Simulation summary

Crystal; Symmetry; Functional; Result
SnGeSi4; P3m1; r2SCAN meta-GGA; "unit cell volume 136.5 Å³; number of atoms in the cell 6; volume per atom 22.76 Å³"
LiInC; F-43m; TM; "cell volume V (Z = 4) 153.3 Å³; volume per atom 12.77 Å³"